First-principles data

tetragonal PbSrHf2O6 (P4/mmm) / GGA-PBE / unit-cell volume 143.6 Å³ / number of atoms in the cell 10
Sr-åkermanite (Sr2MgSi2O7) (P-421m) / HSEsol / unit-cell volume (Z = 2) 324.2 Å³
Zr8MoWGe6 (I-42m) / r²SCAN / unit-cell volume (32 atoms) 590.7 Å³
orthorhombic CuO (Cccm) / r²SCAN / unit-cell volume 234.2 Å³ / number of atoms in the cell 24
cubic Bi6In2N (Fm-3m) / r²SCAN / unit-cell volume (Z = 4) 983.1 Å³
orthorhombic Pb2ZrTiO6 (Amm2) / SevenNet-l3i5 (machine-learned potential) / unit-cell volume (20 atoms) 289.8 Å³
rhombohedral Zr2TiFe3 (R-3m) / r²SCAN (remark: doubtful) / unit-cell volume (hexagonal axes) 285.2 Å³ / number of formula units Z 3
rhombohedral Cd2Zn3Se2Te3 (R3m) / r²SCAN / unit-cell volume (hexagonal axes) 860.3 Å³ / number of formula units Z 3 / volume per atom 28.68 Å³
tetragonal La2SbTe3 (P4/nmm) / r2SCAN+rVV10 / unit-cell volume (Z = 2) 378.2 Å³ / volume per atom 31.52 Å³
cubic CsP2N3F2 (P4_332) / HSEsol / unit-cell volume 553.0 Å³ / number of formula units Z 4 / volume per atom 17.28 Å³
rhombohedral LiTaTeO6 (R3) / HSE / unit-cell volume (hexagonal axes) 305.4 Å³ / number of formula units Z 3
Ba2Se3S (P1) / r2SCAN+rVV10 / unit-cell volume 192.5 Å³ / number of formula units Z 1 / volume per atom 32.09 Å³
ZrCuAgAl (F-43m) / r²SCAN / unit-cell volume 264.3 Å³ / number of atoms in the cell 16
orthorhombic TiVGe2Si2 (F222) / GGA-PBEsol / unit-cell volume 336.5 Å³ / number of formula units Z 4 / volume per atom 14.02 Å³
α-GeS / r2SCAN+rVV10 / unit-cell volume 168.6 Å³ / number of atoms in the cell 8
LiBaScCl6 (P-31c) / r2SCAN+rVV10 / unit-cell volume (Z = 2) 487.6 Å³